Simulation summary

Formula; Symmetry; System; Functional; Remark; Result
YHfIn; P4/nmm; -; r²SCAN; -; "Y 4d contribution to N(E_F) in states per eV per Y atom 0.59; Hf 5d contribution to N(E_F) in states per eV per Hf atom 0.79; In 5s contribution to N(E_F) in states per eV per In atom 0.020; In 5p contribution to N(E_F) in states per eV per In atom 0.33"
Cs2AgCrBr6; Fm-3m; -; r2SCAN+U+rVV10; -; "magnetic transition temperature from mean-field theory (MFT) 23 K; Θ_CW -68 K; bandwidth of spin-wave excitations 7.8 meV; spin-wave velocity along the fastest direction 6.3 km/s"
EuMn2Sb2; P-3m1; -; r2SCAN+rVV10; -; N(E_F) 0.12 per eV per atom
V5Pd; Cmmm; -; r²SCAN; -; "avg. Bader charge (V) 0.29 e; avg. Bader charge (Pd) -1.46 e"
CaPdP; I41md; -; r²SCAN; -; "electric field gradient V_zz at Ca -0.28 ×10²¹ V/m²; Ca quadrupolar asymmetry parameter η_Q 0.42; Ca quadrupolar coupling constant C_Q (absolute value) 0.278 MHz; highest NQR transition frequency for Ca 0.059 MHz; electric field gradient V_zz at P -1.53 ×10²¹ V/m²; P quadrupolar asymmetry parameter η_Q 0.58"
Cd4Se2STe; Cm; -; PET-OMAD-S+D3(BJ) (machine-learned potential); -; "isotropic aggregate V_S 1.530 km/s; elastic-constant Debye temperature T_D 170.0 K"
SbO2F; Cc; conduction electrons; r2SCAN with spin–orbit coupling; -; "600 K Seebeck coefficient when doped to 1e+18 carriers per cubic centimeter -491 μV/K; 600 K Seebeck coefficient when doped to 1e+19 carriers per cubic centimeter -296 μV/K; 600 K Seebeck coefficient when doped to 1e+20 carriers per cubic centimeter -123 μV/K"
P4/mmm MnGa(101) on P42/mnm MnO2(100); -; -; r2SCAN+rVV10; this method failed a lab check: work of separation; work of separation (WoS) 2.53 J/m²
InNpVCl6; P-31c; -; r2SCAN+U; -; "V quadrupolar coupling constant C_Q (absolute value) 0.261 MHz; highest NQR transition frequency for V 0.056 MHz; electric field gradient V_zz at Cl -5.35 ×10²¹ V/m²; Cl quadrupolar asymmetry parameter η_Q 0.68; Cl quadrupolar coupling constant C_Q (absolute value) 10.6 MHz; highest NQR transition frequency for Cl 5.68 MHz"
AgAsSe; P21; -; r²SCAN; -; centroid of the occupied Se 4p PDOS (E_F = 0) -3.11 eV
Cs2Al2O(PO4)2; P-1; -; r²SCAN; -; "C11 70.9 GPa; C12 9.4 GPa; C13 18.9 GPa; C22 103 GPa; C23 18.2 GPa; C33 38.5 GPa"
HfZr2Ni4Bi2Sb2; I-42m; -; r²SCAN; -; "Hf c-axis RMS displacement at 298 K 0.070 Å; u_rms of Hf perpendicular to c at 298 K 0.064 Å; Zr c-axis RMS displacement at 298 K 0.064 Å; u_rms of Zr perpendicular to c at 298 K 0.065 Å; Ni c-axis RMS displacement at 298 K 0.073 Å; u_rms of Ni perpendicular to c at 298 K 0.072 Å"
NiB2S4O16; C2/c; -; r2SCAN+U; -; magnetization M 0.09 μB per atom
ZnAl2Te4; P-42m; -; r2SCAN and r2SCAN+rVV10; signs depend on the cell's orientation; "ionic Pockels coefficient r63 -0.43 pm/V; ionic Pockels coefficient r41 -0.03 pm/V"
ZnIn2SeS3; P1; valence-band holes; HSE06 with spin–orbit coupling; -; "300 K Seebeck coefficient when doped to 1e+18 carriers per cubic centimeter 477 μV/K; 300 K Seebeck coefficient when doped to 1e+19 carriers per cubic centimeter 286 μV/K; 300 K Seebeck coefficient when doped to 1e+20 carriers per cubic centimeter 132 μV/K; 300 K Seebeck coefficient when doped to 1e+21 carriers per cubic centimeter 62 μV/K"
CuAu14In; Amm2; -; r²SCAN; -; N(E_F) 0.31 per eV per atom